Calculated properties

Crystal & Space group & Case & Method & Remark & Result & experiment \\
\hline
amorphous Ti$_{0.59}$Ba$_{0.41}$O$_{1.59}$ & - & - & r2SCAN+rVV10 & a learned potential made the glass & vibrational entropy at 300 K 2.72 k_B per atom; zero-point energy 64.4 meV/atom & - \\
O4 Sr1 U1 & R-3m & - & r²SCAN & - & lattice vibrational entropy at 50 K 9.0 J/(mol K); lattice vibrational entropy at 100 K 33.0 J/(mol K); lattice vibrational entropy at 200 K 84.6 J/(mol K); lattice vibrational entropy at 298 K 127.8 J/(mol K); lattice vibrational entropy at 600 K 220.2 J/(mol K); lattice vibrational entropy at 1000 K 294.0 J/(mol K) & standard entropy 153.15 J/(mol K) (α (rhombohedral), 298.15 K, low-temperature calorimetry) \\
BiMnSbO6 & P-31c & - & r2SCAN+U & - & lattice vibrational entropy at 50 K 14.4 J/(mol K); lattice vibrational entropy at 100 K 46.8 J/(mol K); lattice vibrational entropy at 200 K 113.4 J/(mol K); lattice vibrational entropy at 298 K 173.7 J/(mol K); lattice vibrational entropy at 600 K 306.9 J/(mol K); lattice vibrational entropy at 1000 K 415.8 J/(mol K) & - \\
Ge3 Mn1 Ni4 Y2 & P-4m2 & - & r²SCAN & - & energy above the hull (EAH) 26 meV/atom; atomization energy per atom 4.81 eV atom⁻¹; total DOS at the Fermi energy 0.61 per eV per atom; Sommerfeld parameter γ from the bare DOS at E$_F$ 14.4 mJ/(mol K²); density 7.21 g cm⁻³ & - \\
As3 Mg2 P1 Si2 & C2 & - & r²SCAN & - & mean coefficient of linear thermal expansion at T = 300 K 4.088 ppm/°C; overall Grueneisen parameter (T = 300 K) 0.530; C$_p$(300 K) 174.56 J/(mol K); S_298.15 213.04 J/(mol K) & - \\
Cu1 Sc3 Se1 & C2/m & - & r²SCAN & - & energy above the hull (EAH) 82 meV/atom; atomization energy per atom 4.48 eV atom⁻¹; total DOS at the Fermi energy 0.50 per eV per atom; Sommerfeld parameter γ from the bare DOS at E$_F$ 5.90 mJ/(mol K²); density 4.64 g cm⁻³ & - \\
ZrTi2CuO & I4/mcm & - & PBEsol+DMFT & - & electronic heat capacity coefficient 14.170 mJ/(mol K²) & - \\
Cd1 Cu1 F4 & I4/mcm & - & r²SCAN & - & C$_V$ at 50 K 27.6 J/(mol K); C$_V$ at 100 K 67.8 J/(mol K); C$_V$ at 200 K 112.2 J/(mol K); C$_V$ at 298 K 129.6 J/(mol K); C$_V$ at 600 K 144.0 J/(mol K); C$_V$ at 1000 K 147.6 J/(mol K) & - \\
Al1 C2 Se1 Zr4 & P-6m2 & - & r²SCAN & - & energy above the hull (EAH) 33 meV/atom; atomization energy per atom 6.57 eV atom⁻¹; total DOS at the Fermi energy 0.20 per eV per atom; Sommerfeld parameter γ from the bare DOS at E$_F$ 3.76 mJ/(mol K²); density 6.05 g cm⁻³ & - \\
I3 La3 Sb1 & I4$_1$32 & - & r2SCAN, harmonic, at constant volume & - & harmonic vibrational heat capacity at 298 K calculated with r2SCAN 171.5 J/(mol K) & - \\
Eu1 I3 Rb1 & Cmcm & - & r2SCAN+rVV10 & - & C$_V$ at 50 K 90.5 J/(mol K); C$_V$ at 100 K 114.0 J/(mol K); C$_V$ at 200 K 122.0 J/(mol K); C$_V$ at 298 K 123.5 J/(mol K); C$_V$ at 600 K 124.5 J/(mol K); C$_V$ at 1000 K 124.5 J/(mol K) & - \\
Cr3 Fe5 & Cmmm & (001) biaxial strain, ε = -2% & PBEsol+DMFT & - & electronic heat capacity coefficient 50.448 mJ/(mol K²) & - \\